| crystal | symmetry | method | mean E_vac for a set of vacancies [eV] |
|---|---|---|---|
| hexagonal NbMoSi | P-62m, No. 189 | r2SCAN | 2.55 |